DFT results

Task: estimate the r2SCAN + spin-orbit coupling result for ordered Cs₀.₆₂₅Rb₀.₃₇₅Cl (R3̄m, #166).
Answer: band gap E_g including spin-orbit coupling (r2SCAN) 5.44 eV

Task: estimate the r2SCAN + spin-orbit coupling result for Ge4Te9 (Pca21).
Answer: band gap E_g including spin-orbit coupling (r2SCAN) 0.62 eV

Q: What does r2SCAN + spin-orbit coupling give for B₂Ba₃O₆ (R3̄c, #167)?
A: The band gap E_g including spin-orbit coupling (r2SCAN) is 4.93 eV.

Q: What does r2SCAN + spin-orbit coupling give for Ca₂Cl₇CsK₂ (I4/mmm, #139)?
A: The band gap E_g including spin-orbit coupling (r2SCAN) is 5.77 eV.

Q: What does r2SCAN + spin-orbit coupling give for H₆K₂N₃Na (P4₂/m, #84)?
A: The band gap E_g including spin-orbit coupling (r2SCAN) is 2.61 eV.

Task: estimate the r2SCAN + spin-orbit coupling result for Rb2CaCdP2 (Ibam).
Answer: band gap E_g including spin-orbit coupling (r2SCAN) 1.54 eV

Task: estimate the r2SCAN + spin-orbit coupling result for O₃PdSr (P6₃mc, #186).
Answer: band gap E_g including spin-orbit coupling (r2SCAN) 1.87 eV

Q: What does r2SCAN + spin-orbit coupling give for CsClF2 (Pnnm)?
A: The band gap E_g including spin-orbit coupling (r2SCAN) is 4.28 eV.

Task: estimate the r2SCAN + spin-orbit coupling result for ordered Ba₀.₅Ca₀.₅S (R3̄m, #166).
Answer: band gap E_g including spin-orbit coupling (r2SCAN) 2.44 eV

Task: estimate the r2SCAN + spin-orbit coupling result for BHHgS (R3m, #160).
Answer: band gap E_g including spin-orbit coupling (r2SCAN) 0.00 eV

Task: estimate the r2SCAN + spin-orbit coupling result for KLaO₂ (P6₃/mmc, #194).
Answer: band gap E_g including spin-orbit coupling (r2SCAN) 4.23 eV

Task: estimate the r2SCAN + spin-orbit coupling result for In₄NaS₈Y (R3m, #160).
Answer: band gap E_g including spin-orbit coupling (r2SCAN) 1.02 eV